Simulation summary

Q: What does r²SCAN+U give for rhombohedral perovskite lanthanum chromium oxide?
A: The occupation n_5d per La atom is 1.1, the occupied La 5d band centre relative to the VBM is -3.59 eV, the occupation n_4f per La atom is 0.2, the occupied La 4f band centre relative to the VBM is -2.65 eV, the occupation n_3d per Cr atom is 4.1 and the occupied Cr 3d band centre relative to the VBM is -2.33 eV.

Task: estimate the r²SCAN+rVV10 result for I5InTl2 (Cm, no. 8).
Answer: occupation n_6s per Tl atom 2.0, occupied Tl 6s band centre relative to the VBM -4.12 eV, occupation n_6p per Tl atom 0.8, occupation n_5s per In atom 1.1, occupied In 5s band centre relative to the VBM -5.66 eV and occupation n_5p per In atom 1.7

Task: estimate the r²SCAN result for Al8VW2 (C2/m, no. 12).
Answer: occupation n_3d per V atom 4.2, band center ε_3d − EF of occupied V states -1.47 eV, occupation n_5d per W atom 5.4, band center ε_5d − EF of occupied W states -2.19 eV, occupation n_3p per Al atom 2.2 and band center ε_3p − EF of occupied Al states -4.01 eV

Task: estimate the r²SCAN result for Ag2CaF6Pd (C2/m, no. 12).
Answer: occupation n_4d per Ag atom 9.9, occupied Ag 4d band centre relative to the VBM -1.18 eV, occupation n_4d per Pd atom 8.4, occupied Pd 4d band centre relative to the VBM -2.11 eV, occupation n_2p per F atom 5.7 and occupied F 2p band centre relative to the VBM -4.15 eV

Task: estimate the r²SCAN result for CuSi3Y3 (C2/m, no. 12).
Answer: occupation n_4d per Y atom 2.2, band center ε_4d − EF of occupied Y states -2.36 eV, occupation n_3d per Cu atom 9.7, band center ε_3d − EF of occupied Cu states -3.74 eV, occupation n_3p per Si atom 3.1 and band center ε_3p − EF of occupied Si states -3.02 eV

Q: What does r²SCAN give for Rh3Si5U2 (Ibam, no. 72)?
A: The occupation n_3p per Si atom is 2.6 and the band center ε_3p − EF of occupied Si states is -3.93 eV.

Q: What does r²SCAN give for CaIr2Si2 (I4/mmm, no. 139)?
A: The occupation n_5d per Ir atom is 8.2, the band center ε_5d − EF of occupied Ir states is -3.62 eV, the occupation n_3p per Si atom is 3.0 and the band center ε_3p − EF of occupied Si states is -4.34 eV.

Task: estimate the r²SCAN result for BGa6Ta10 (P-31m, no. 162).
Answer: occupation n_2p per B atom 2.6 and band center ε_2p − EF of occupied B states -3.06 eV

Task: estimate the r²SCAN result for Fe3Ir4W2 (C2/m, no. 12).
Answer: occupation n_5d per W atom 4.9, band center ε_5d − EF of occupied W states -3.46 eV, occupation n_3d per Fe atom 6.6, band center ε_3d − EF of occupied Fe states -3.02 eV, occupation n_5d per Ir atom 7.9 and band center ε_5d − EF of occupied Ir states -3.67 eV

Task: estimate the r²SCAN+U result for AgCl6CoMn (P-31c, no. 163).
Answer: occupation n_3p per Cl atom 5.6 and band center ε_3p − EF of occupied Cl states -2.67 eV

Q: What does r²SCAN give for AgBaLa2 (P4mm, no. 99)?
A: The occupation n_4d per Ag atom is 9.8 and the band center ε_4d − EF of occupied Ag states is -4.95 eV.

Task: estimate the r²SCAN result for AlPd2Y5 (I4/mcm, no. 140).
Answer: occupation n_4d per Y atom 1.9, band center ε_4d − EF of occupied Y states -1.69 eV, occupation n_4d per Pd atom 9.3, band center ε_4d − EF of occupied Pd states -3.59 eV, occupation n_3p per Al atom 2.7 and band center ε_3p − EF of occupied Al states -1.47 eV